Computed values

- KMn4As3 (R-3m, no. 166): r2SCAN+rVV10 volume 22 Å³ per atom
- Ti3NbCN3 (P4mm, no. 99): DFT (PBEsol) volume 10 Å³ per atom